Calculated properties

At the r²SCAN+rVV10 level, C15H12O2S (P-1, triclinic) shows a unit cell volume (60 atoms) of 579.0 Å³ and a volume per atom of 9.650 Å³.
At the r²SCAN level, Zn5SeTe4 (Imm2) shows a unit cell volume of 546.7 Å³ and a number of formula units Z of 2.
At the PET-OMat-S (machine-learned potential) level, MnAg8 (I4/mmm, tetragonal) shows a unit cell volume (18 atoms) of 316.5 Å³.
According to GGA-PBE, AlGaN2 (P3m1) has a unit cell volume (4 atoms) of 44.80 Å³.
At the GGA-PBEsol level, Sr2GeO4 (Fddd) shows a unit cell volume (Z = 8) of 886.9 Å³.
According to AM05, rock-salt SrS (Fm-3m) has a unit cell volume of 215.4 Å³ and a number of atoms in the cell of 8.
According to MS2, chalcopyrite CdGeP2 (I-42d, tetragonal) has a unit cell volume (Z = 4) of 360.4 Å³.
According to GGA-PBEsol, Sc2OsRh (Fm-3m, cubic) has a unit cell volume of 257.0 Å³ and a number of atoms in the cell of 16.